Computed values

Crystal & Symmetry & System & Functional & Result & experimental value \\
\hline
marcasite-type OsSb$_{2}$ & - & - & r2SCAN & theoretical smallest direct gap 0.947 eV & - \\
rock-salt CaS & - & under biaxial strain of +1.6% in the (111) plane, other dimensions fixed & GW (G0W0@PBE) & theoretical smallest direct gap 5.037 eV & unstrained CaS (Fm-3m): smallest direct gap = 5.3 eV \\
TaTiC$_{2}$ & P6$_{3}$/mmc & - & r2SCAN & density 9.89 g/cm³; energy above competing phases 93 meV/atom; cohesive energy 7.77 eV/atom; states at Fermi level 0.45 per eV per atom & - \\
YBCl & P-3m1 & - & r2SCAN+rVV10 & net moment 0.0 μB per atom & - \\